Simulation summary

Task: estimate the r²SCAN result for AgPdF6(111) surface (P-1, No. 2) (top layer 0.5 F (out of AgPdF2), then a half layer of F, a half layer of AgPdF2, a half layer of F, 2 F, AgPdF1.5 (out of AgPdF2) and 2 F).
Answer: outer atoms move out from slab middle (F) -0.16 Å

Task: estimate the r²SCAN result for Sc4O4S3(100) surface (Amm2, No. 38) (top layer a half layer of ScO, then S).
Answer: outer atoms move out from slab middle (Sc) -0.17 Å and outer atoms move out from slab middle (O) -0.01 Å

Q: What does r2SCAN+rVV10 give for CsTbS2(10-11) surface (R-3m, No. 166) (top layer a half layer of Cs, then S)?
A: The outer atoms move out from slab middle (Cs) is 0.41 Å.

Task: estimate the r²SCAN result for the (100) surface of RbF·H2O (Pnma) (ending in O over 2 H).
Answer: outer atoms move out from slab middle (O) -0.37 Å

Q: What does r2SCAN+rVV10 give for the (001) surface of La5AuSe4 (Immm) (ending in half a plane of LaAu over LaSe)?
A: The outer atoms move out from slab middle (La) is -0.23 Å and the outer atoms move out from slab middle (Au) is -0.20 Å.

Q: What does r2SCAN+U give for BaNiF6(10-10) surface (R-3m, No. 166) (top layer F (out of 3 F), then 2 F (out of 3 F) and BaNi)?
A: The outer atoms move out from slab middle (F) is -0.04 Å.

Task: estimate the r²SCAN result for HoCuS2(100) surface (Pnma, No. 62) (top layer S, then Ho).
Answer: outer atoms move out from slab middle (S) 0.02 Å

Q: What does r²SCAN give for the (100) surface of rock-salt ZnO (Fm-3m) (ending in ZnO over ZnO)?
A: The outer atoms move out from slab middle (Zn) is -0.04 Å and the outer atoms move out from slab middle (O) is 0.01 Å.

Q: What does r²SCAN give for Zr3IrS(130) surface (Cmcm, No. 63) (top layer ZrIr, then 2 Zr)?
A: The outer atoms move out from slab middle (Zr) is -0.32 Å and the outer atoms move out from slab middle (Ir) is -0.30 Å.

Q: What does r2SCAN+rVV10 give for BaGaAlTe4(110) surface (P4/nbm, No. 125) (top layer a half layer of Ba, then Te)?
A: The outer atoms move out from slab middle (Ba) is -0.57 Å.

Q: What does r²SCAN give for NdZnAsO(100) surface (P4/nmm, No. 129) (top layer NdZnAsO, then NdZnAsO)?
A: The outer atoms move out from slab middle (Nd) is -0.24 Å, the outer atoms move out from slab middle (Zn) is -0.27 Å, the outer atoms move out from slab middle (As) is 0.08 Å and the outer atoms move out from slab middle (O) is -0.01 Å.

Q: What does r²SCAN give for LaNiPtGa2(100) surface (P4/nmm, No. 129) (top layer LaNiPtGa2, then LaNiPtGa2)?
A: The outer atoms move out from slab middle (La) is -0.23 Å, the outer atoms move out from slab middle (Ni) is -0.33 Å, the outer atoms move out from slab middle (Pt) is -0.06 Å and the outer atoms move out from slab middle (Ga) is 0.10 Å.

Task: estimate the r²SCAN result for HfTi2Mn(011) surface (Immm, No. 71) (top layer a half layer of Hf, then Ti).
Answer: outer atoms move out from slab middle (Hf) -0.24 Å

Task: estimate the r²SCAN result for Fe3Ir(001) surface (P4/mmm, No. 123) (top layer a half layer of Fe, then FeIr).
Answer: outer atoms move out from slab middle (Fe) -0.08 Å

Q: What does r2SCAN+U give for MgMnSi2O6(001) surface (C2/c, No. 15) (top layer O, then O and SiO)?
A: The outer atoms move out from slab middle (O) is -0.42 Å.

Task: estimate the r²SCAN result for Ni5InP(101) surface (P4/mmm, No. 123) (top layer a half layer of Ni, then Ni and Ni).
Answer: outer atoms move out from slab middle (Ni) -0.27 Å

Task: estimate the r²SCAN result for Ba2RuF8(20-1) surface (C2/m, No. 12) (top layer F, then F and Ba).
Answer: outer atoms move out from slab middle (F) 0.07 Å

Q: What does r2SCAN+rVV10 give for YMgScSe4(011) surface (Imma, No. 74) (top layer a half layer of Y, then Mg)?
A: The outer atoms move out from slab middle (Y) is -0.38 Å.

Q: What does r²SCAN give for YMoN3(001) surface (C2/c, No. 15) (top layer N, then 2 N)?
A: The outer atoms move out from slab middle (N) is -0.42 Å.

Task: estimate the r²SCAN result for LaNi2Al3(111) surface (Cmcm, No. 63) (top layer NiAl2, then Al).
Answer: outer atoms move out from slab middle (Ni) -0.11 Å and outer atoms move out from slab middle (Al) -0.01 Å

Task: estimate the r²SCAN result for the (001) face of Ca2V2O7(O2) (C2/c, No. 15) (top layer O, then O).
Answer: outer atoms move out from slab middle (O) -0.56 Å

Q: What does r²SCAN give for beta-BaP2O6(001) surface (top layer O, then O and P)?
A: The outer atoms move out from slab middle (O) is -0.21 Å.

Q: What does r²SCAN give for alpha-Sr2VO4(110) surface (I4/mmm, No. 139) (top layer a half layer of O, then Sr2VO2)?
A: The outer atoms move out from slab middle (O) is -0.20 Å.

Q: What does r²SCAN give for La2Ag3InGa4(112) surface (P-4m2, No. 115) (top layer Ag, then Ga)?
A: The outer atoms move out from slab middle (Ag) is -0.31 Å.

Task: estimate the r²SCAN result for half-Heusler GdPtSb(110) surface (top layer GdPtSb, then GdPtSb).
Answer: outer atoms move out from slab middle (Sb) 0.12 Å, outer atoms move out from slab middle (Gd) 0.00 Å and outer atoms move out from slab middle (Pt) -0.24 Å

Q: What does r2SCAN+U give for CaCrF6(01-12) surface (R-3, No. 148) (top layer F, then 2 F)?
A: The outer atoms move out from slab middle (F) is 0.03 Å.

Task: estimate the r²SCAN result for Ba3Pd3In(100) surface (Cmcm, No. 63) (top layer Ba3Pd3In, then Ba3Pd3In).
Answer: outer atoms move out from slab middle (In) -0.20 Å and outer atoms move out from slab middle (Pd) -0.28 Å

Q: What does r²SCAN give for Ba(NH3)(BH4)2(100) surface (Pnma, No. 62) (top layer 2 H (out of H2B), then B (out of H2B) and H)?
A: The outer atoms move out from slab middle (H) is -0.11 Å.

Task: estimate the r2SCAN+rVV10 result for the (100) surface of β-PtI2 (P21/c) (ending in I over Pt, I and I).
Answer: outer atoms move out from slab middle (I) 0.64 Å

Task: estimate the r2SCAN+rVV10 result for AlGeTe3(10-11) surface (P-31m, No. 162) (top layer Te, then Ge).
Answer: outer atoms move out from slab middle (Te) 0.08 Å

Q: What does r2SCAN+U give for Ba2FeGe2O7(100) surface (P-42_1m, No. 113) (top layer Ba, then O and GeO)?
A: The outer atoms move out from slab middle (Ba) is -0.10 Å.

Task: estimate the r²SCAN result for the (01-11) surface of Co2GaGe2 (P-3m1) (ending in Ge over Co).
Answer: outer atoms move out from slab middle (Ge) -0.18 Å